DFT results

crystal & space group & functional & result \\
\hline
Mg4Sn2SiGeN8 & P1 & PBEsol & conventional cell volume 200.6 Å³; number of formula units Z 1 \\
rock-salt ZrN & - & r2SCAN+rVV10 & unit-cell volume 95.92 Å³; number of formula units Z 4; volume per atom 11.99 Å³ \\
PaNb3O6 & R-3 & r²SCAN & volume of the conventional unit cell (hexagonal axes) 901.2 Å³; number of atoms in the cell 60; volume per atom 15.02 Å³ \\
BaLaNiRuO6 & R3 & r²SCAN & cell volume (hexagonal axes, Z = 3) 375.0 Å³ \\
LaNbO4 & P-4m2 & PBE & unit cell volume 77.65 Å³; number of atoms in the cell 6 \\
Hf2WVO8 & Cmmm & LDA & cell volume V 272.7 Å³; number of atoms in the cell 24; volume per atom 11.36 Å³ \\
Be3GeSiON4 & Imm2 & HSE06 & unit cell volume (20 atoms) 166.4 Å³; volume per atom 8.320 Å³ \\
K2PtI6 & P2_1/c & r2SCAN+rVV10 & unit-cell volume 667.1 Å³; number of atoms in the cell 18; volume per atom 37.06 Å³ \\
ordered Rb2PdAs1.5P0.5 & Pm & PBEsol & unit cell volume (10 atoms) 294.2 Å³ \\
AgGeS & P-3m1 & HSEsol & unit-cell volume 131.8 Å³; number of formula units Z 2; volume per atom 21.96 Å³ \\
V6WSn & Pm-3 & PBEsol & unit-cell volume 113.9 Å³; number of atoms in the cell 8 \\
Hf3Pt12In & P4/mmm & r²SCAN & unit-cell volume 257.6 Å³; number of formula units Z 1 \\